Simulation summary

CaSc2S4 (Fd-3m); r²SCAN; E_g (r2SCAN, no SOC) 2.32 eV
CsHgSbTe3 (Cmc21); r²SCAN; E_g (r2SCAN, no SOC) 0.43 eV